Task: estimate the r²SCAN+U+rVV10 result for CsMn₂SnCl₈ (space group P3̄, trigonal).
Answer: electron mass (in the ab plane) 1.0 m_e and electron mass (along c) 0.50 m_e

Task: estimate the r²SCAN+rVV10 result for K₂ZrI₂Br₄ (space group C2/m, monoclinic).
Answer: electron mass (at 4° from the normal to the bc plane) 1.5 m_e, electron mass (at 4° from c) 3.2 m_e and electron mass (along b) 3.4 m_e

Task: estimate the r²SCAN+rVV10 result for C13H12Br2N2OZn (space group P-1).
Answer: electron mass (at 6° from a) 12 m_e, electron mass (at 6° from b) 28 m_e and electron mass (at 7° from the normal to the ab plane) 34 m_e

Q: What does DFT (r2SCAN) give for HfTiO4 (space group I41/a)?
A: The electron mass (in the ab plane) is 2.0 m_e.

Task: estimate the DFT (r2SCAN) result for TaAsO₄ (space group Pc, monoclinic).
Answer: electron mass (at 7° from a) 1.1 m_e, electron mass (at 7° from the normal to the ab plane) 1.2 m_e and electron mass (along b) 5.3 m_e

Task: estimate the r²SCAN+rVV10 result for RbSrTmBr6 (space group P-31c).
Answer: electron mass (in the ab plane) 3.1 m_e and electron mass (along c) 15 m_e

Q: What does r²SCAN+rVV10 give for YAg₃Cl₆ (space group R3̄, rhombohedral)?
A: The electron mass (in the ab plane) is 0.39 m_e and the electron mass (along c) is 0.40 m_e.

Task: estimate the r²SCAN+rVV10 result for RbKAgP (space group P2₁/m, monoclinic).
Answer: electron mass (along b) 0.20 m_e, electron mass (at 17° from [10−1]) 0.66 m_e and electron mass (at 15° from [101]) 0.88 m_e

Task: estimate the DFT (r2SCAN) result for lithiowodginite (LiTa₃O₈).
Answer: electron mass (at 6° from the normal to the bc plane) 0.88 m_e, electron mass (along b) 1.7 m_e and electron mass (at 6° from c) 2.2 m_e

Q: What does r²SCAN+rVV10 give for SrZnBr4 (space group I41/a)?
A: The electron mass (in the ab plane) is 0.33 m_e and the electron mass (along c) is 0.42 m_e.

Task: estimate the DFT (r2SCAN) result for KBCF₆ (space group P2₁/c, monoclinic).
Answer: electron mass (at 13° from the normal to the bc plane) 0.94 m_e and electron mass (across that direction) 1.0 m_e

Task: estimate the r²SCAN+rVV10 result for Ba6Rh2AsI3 (space group C2/m).
Answer: electron mass (at 5° from [101]) 0.72 m_e, electron mass (along b) 2.7 m_e and electron mass (at 10° from [10−1]) 3.4 m_e

Q: What does DFT (r2SCAN) give for BaYF₅ (space group P2₁/m, monoclinic)?
A: The electron mass (along b) is 0.67 m_e, the electron mass (at 3° from c) is 0.69 m_e and the electron mass (at 3° from the normal to the bc plane) is 0.70 m_e.

Q: What does r²SCAN+U+rVV10 give for Ca₂MnSnCl₈ (space group P2/m, monoclinic)?
A: The electron mass (along b) is 0.65 m_e, the electron mass (at 4° from the normal to the ab plane) is 1.6 m_e and the electron mass (at 4° from a) is 17 m_e.

Task: estimate the r²SCAN+rVV10 result for C18H24Br4I2S8 (space group C2/m).
Answer: electron mass (at 3° from the normal to the ab plane) 2.1 m_e, electron mass (along b) 7.1 m_e and electron mass (at 3° from a) 14 m_e

Q: What does DFT (r2SCAN) give for SrB₂S₄ (space group P2₁/c, monoclinic)?
A: The electron mass (at 23° from the normal to the ab plane) is 1.4 m_e, the electron mass (along b) is 2.1 m_e and the electron mass (at 23° from a) is 2.3 m_e.